cubic NdCu₄Au in F-43m by DFT-r2SCAN -> λ at the reflectance dip 740 nm, reflectance at the dip 34 %
Rb2AgPa2Se6 in C2/m by r²SCAN+rVV10 shifted to the HSE06 gap -> RI (λ = 589 nm, ⊥ ab plane) 2.41, index of refraction for b-polarized light (589 nm) 2.41, n_a(589 nm) 2.91